Computed values

| compound | symmetry | case | theory | remark | result |
|---|---|---|---|---|---|
| Cd3Se2S | Cc | vanadium atom occupying a cadmium lattice site, Wyck. 4a, frac. coords. 0 0.08 0, most defect-favoring growth limit | r2SCAN+rVV10 with HSE06 band edges | - | formation energy with Fermi level at valence band top (charge +3) 0.40 eV; formation energy with Fermi level at valence band top (charge +2) 0.07 eV; formation energy with Fermi level at valence band top (charge +1) -0.01 eV; formation energy with Fermi level at valence band top (charge 0) 1.47 eV |
| uranyl dichloride | Pnma | missing oxygen atom, 4c site (0.3, 0.25, 0.94), in equilibrium with the host's decomposition products | r2SCAN with HSE06 band edges | further charges may be stable | formation energy with Fermi level at valence band top (charge +2) -1.11 eV; formation energy with Fermi level at valence band top (charge +1) -0.63 eV; formation energy with Fermi level at valence band top (charge 0) 1.14 eV |